{"compound": "stannite Cu2HgSnSe4", "space_group": "I-42m, #121", "system": "Li_{Hg}", "method": "a hydrogen-like model (on r²SCAN's band mass)", "remark": "a hydrogen-like estimate", "HSE06 acceptor ionisation energy of the defect, measured from the top of the valence band [eV]": 0.12}